Calculated properties

SrNb₂O₄ (Pbcm, #57) by r2SCAN (remark: no self-trapped carrier was found) -> self-trapping energy of the electron polaron 0.00 eV